1. ZnSiPSb (#24): SevenNet-l3i5 (machine-learned potential) cell volume V (16 atoms) 371.3 Å³
2. Mo$_{4}$AlC$_{3}$ (#194): DFT (r2SCAN) cell volume V (Z = 2) 193.8 Å³
3. TlAu31S16 (R-3m): B3LYP cell volume V (hexagonal axes, 144 atoms) 3874 Å³
4. Fe$_{5}$Co$_{6}$Al (#71): DFT (r2SCAN) cell volume V (Z = 2) 274.8 Å³